Computed values

| Formula | Space group | Theory | Result |
|---|---|---|---|
| GeSiP2 | P3m1, #156 | r2SCAN+rVV10 | unit cell volume (4 atoms) 85.36 Å³; volume per atom 21.34 Å³ |
| Fe3Ni | R-3m, #166 | DFT (PBEsol) | unit cell volume (hexagonal axes) 132.1 Å³; number of atoms in the cell 12 |